{"compound": "orthorhombic CaSn2", "space_group": "Imma", "method": "r2SCAN", "formation energy from the elements [eV per atom]": -0.45}
{"compound": "trigonal Rb3NaMo2O8", "space_group": "P-3m1", "method": "r2SCAN", "volume per atom [Å3/atom]": 18.3}
{"compound": "D022 NbPd3", "method": "r2SCAN", "electrical resistivity at 300 K [μΩ-cm]": 13.2}
{"compound": "Ba2CaMoO6", "space_group": "Fm-3m", "method": "r2SCAN", "volumetric mass density [g/cm^3]": 5.70, "energy above the convex hull of competing phases [meV/atom]": -46, "E_coh per atom [eV per atom]": 5.83}
{"compound": "monoclinic InSeCl", "space_group": "Cm", "method": "HSE06+D3", "net magnetic moment μ [μB/atom]": 0.00}
{"compound": "cubic Cs2TlScI6", "space_group": "Fm-3m", "method": "r2SCAN", "volumetric mass density [g/cm^3]": 4.40, "energy above the convex hull of competing phases [meV/atom]": 28, "E_coh per atom [eV per atom]": 2.95}
{"compound": "monoclinic LaYNb2O8", "space_group": "C2", "method": "PBE0@PBE", "calculated E_gap [eV]": 6.26}
{"compound": "orthorhombic Ba2SnSb2", "space_group": "Immm", "method": "PBEsol with the coupling to phonons", "Sommerfeld constant γ [mJ/(mol K²)]": 9.20}